First-principles data

| compound | space group | system | functional | remark | magnetic moment [μ_B/atom] |
|---|---|---|---|---|---|
| cubic In31N32V | Pm-3m, cubic | - | DFT-r2SCAN | the magnetic order is undecided | 0.03 |
| orthorhombic Fe3ScSi2 | Pmmn, orthorhombic | - | DFT-r2SCAN | - | 0.87 |
| orthorhombic AuMn2Pd5 | Pbam, orthorhombic | - | DFT-r2SCAN | - | 1.17 |
| tetragonal AuBS2 | I-42d, tetragonal | - | DFT-r2SCAN | - | 0.00 |
| SrFe7O12 | Im-3 | - | DFT-PBEsol | - | 0.70 |
| tetragonal AgFeO4 | I-4, tetragonal | on the lattice of RuAgO4 | DFT-PBEsol | - | 0.17 |
| cubic Cu8GaMg8Sn7 | F-43m, cubic | - | DFT-r2SCAN | - | 0.00 |
| monoclinic K2Cu5(OH)4Cl8·2H2O | Pc, monoclinic | - | DFT-r2SCAN | - | 0.03 |
| Zn2MoSiN4 | Pm | - | DFT-r2SCAN | - | 0.00 |
| tetragonal AcBi2Hg | P4/nmm, tetragonal | - | r2SCAN+rVV10 | - | 0.00 |
| tetragonal Cl7Cs2Mn2Rb | I4/mmm, tetragonal | - | r2SCAN+U+rVV10 | - | 0.00 |
| Rb2Os2O9 | P-1 | - | DFT-r2SCAN | - | 0.00 |
| tetragonal Co4Ga3Ta | I4/mmm, tetragonal | - | DFT-r2SCAN | - | 0.34 |
| monoclinic CeCr2CsO8 | C2/m, monoclinic | - | r2SCAN+U | - | 0.08 |
| Fr2OsCl6 | Fm-3m | - | r2SCAN+rVV10 | - | 0.22 |
| cubic La4Te3 | I-43d, cubic | - | r2SCAN+rVV10 | - | 0.00 |